First-principles data

compound, symmetry, method, result
tetragonal Ca-Y-Au compound CaYAu₂, #123, r²SCAN, energy above the convex hull 31 meV atom⁻¹; E_coh 4.14 eV/atom; total DOS at the Fermi energy 0.65 per eV per atom; bare Sommerfeld coefficient 6.16 mJ/(mol K²); volumetric mass density 9.27 g/cm³; spin-orbit-corrected formation energy per atom -0.898 eV/atom
cubic silver tantalum oxide (Ag₂Ta₂O₇), #227, r²SCAN, energy above the convex hull 72 meV atom⁻¹; E_coh 5.74 eV/atom; total DOS at the Fermi energy 0.31 per eV per atom; bare Sommerfeld coefficient 8.1 mJ/(mol K²); volumetric mass density 8.15 g/cm³; spin-orbit-corrected formation energy per atom -1.964 eV/atom
LiY2Ti2O5S2, Immm, r²SCAN, energy above the convex hull 46 meV atom⁻¹; E_coh 6.29 eV/atom; total DOS at the Fermi energy 0.15 per eV per atom; bare Sommerfeld coefficient 4.1 mJ/(mol K²); volumetric mass density 4.21 g/cm³
orthorhombic Ta-Mo-Ir compound TaMoIr₂, #65, PBEsol+DMFT, Sommerfeld coefficient γ 7.060 mJ/(mol K²)